crystal & method & remark & result \\
\hline
cubic VN (100) with an orthorhombic Ag3Sn (001) overlayer & r2SCAN+rVV10 & - & work of separation per unit area 1.06 J m-2; smallest cross-interface atomic separation 2.39 Å; contact potential difference Φ(Ag3Sn) − Φ(VN) 0.71 eV \\
tetragonal Ba2SnO4 (001) with a cubic NaBr (100) overlayer & r2SCAN+rVV10 & - & work of separation per unit area 0.641 J m-2; smallest cross-interface atomic separation 2.47 Å; interface dipole 2.07 eV \\
CaF2-type NiSi2 (110) with a face-centered cubic Al (110) overlayer, fit 3 & r2SCAN+rVV10 & - & work of separation per unit area 1.81 J m-2; smallest cross-interface atomic separation 2.34 Å; contact potential difference Φ(Al) − Φ(NiSi2) -0.516 eV \\
hexagonal PrBr3 (10-10) with a palmierite-type Ba3V2O8 (01-12) overlayer & r2SCAN+rVV10 & - & work of separation per unit area 0.77 J m-2; smallest cross-interface atomic separation 2.28 Å; interface dipole -1.63 eV \\
SiO2 (001) [I-42d] with a rhombohedral InSe (0001) overlayer & r2SCAN+rVV10 & - & work of separation per unit area 0.68 J m-2; smallest cross-interface atomic separation 2.08 Å; interface dipole -2.15 eV \\
hexagonal GaN (10-10) with a cubic BaS (100) overlayer & r2SCAN+rVV10 & - & work of separation per unit area 0.740 J m-2; smallest cross-interface atomic separation 2.42 Å; interface dipole -1.66 eV \\
hexagonal CdSe (10-10) with a rhombohedral B (10-11) overlayer & r2SCAN+rVV10 & - & work of separation per unit area 1.95 J m-2; smallest cross-interface atomic separation 2.16 Å; interface dipole 0.24 eV \\
rhombohedral Ge4As2Te7 (0001) with a monoclinic TaSe3 (10-1) overlayer & r2SCAN+rVV10 & this method failed a lab check: work of separation & work of separation per unit area 0.276 J m-2 \\
rhombohedral MgCN2 (01-12) with a monoclinic CuAl (10-1) overlayer & r2SCAN+rVV10 & this method failed a lab check: work of separation & work of separation per unit area 0.70 J m-2 \\
rhombohedral KErS2 (10-14) with a tetragonal NbAs (103) overlayer & r2SCAN+rVV10 & this method failed a lab check: work of separation & work of separation per unit area 0.65 J m-2 \\
tetragonal CuGaSe2 (101) with an orthorhombic OsP2 (101) overlayer & r2SCAN+rVV10 & - & work of separation per unit area 1.36 J m-2; smallest cross-interface atomic separation 2.26 Å; interface dipole 0.399 eV \\
R-3m Sb(0001) on Fm-3m TaN(100) & r2SCAN+rVV10 & - & work of separation per unit area 0.891 J m-2; smallest cross-interface atomic separation 2.84 Å; contact potential difference Φ(Sb) − Φ(TaN) 1.13 eV \\
tetragonal CuGaSe2 (110) with a tetragonal Ga2AsP (100) [zincblende (110)] overlayer & r2SCAN+rVV10 & - & work of separation per unit interface area 1.56 J m-2; min. cross-interface atomic distance 2.21 Å; interface dipole -0.04 eV \\
rhombohedral GeSb2Te4 (0001) with a trigonal CaMg2As2 (0001) overlayer & r2SCAN+rVV10 & - & work of separation per unit area 0.479 J m-2; smallest cross-interface atomic separation 2.97 Å; interface dipole -0.484 eV \\
P63/mmc Mg(0001) on P6/mmm TiB2(0001) & r2SCAN+rVV10 & - & work of separation per unit area 3.92 J m-2; smallest cross-interface atomic separation 2.40 Å; contact potential difference Φ(Mg) − Φ(TiB2) -2.37 eV \\
cubic BaZrO3 (100) with a P-Ti3AlC (100) overlayer & r2SCAN+rVV10 & this method failed a lab check: work of separation & work of separation per unit area 3.22 J m-2 \\